With DFT-r2SCAN, we obtain for MnAu4Zn7 (P-1) a Mn 3d projected DOS at the Fermi level (states/eV per Mn atom) of 0.61, an Au 5d projected DOS at the Fermi level (states/eV per Au atom) of 0.052 and a Zn 3d projected DOS at the Fermi level (states/eV per Zn atom) of 0.006.

Calculations on CePmRb2S4 (P2/m) with r2SCAN+rVV10 yield a NN Pm–S separation of 2.84 angstrom, a NN Ce–S separation of 2.87 angstrom and a NN Rb–S separation of 3.32 angstrom.

With r2SCAN+rVV10 with HSE06 band edges, we obtain for antisite copper on the zinc sublattice in stannite-type Cu2SiTe4Zn a charge-state transition level (0/−) referenced to the VBM of 0.04 eV and a charge-state transition level (0/−) under the CBM of 0.99 eV.

With rVV10, we obtain for V2S5 (P21/m) (-0.5% biaxial strain in the (001) plane) a minimum optical phonon frequency ω_min at the Γ point (imaginary modes negative) of 67.96 cm⁻¹.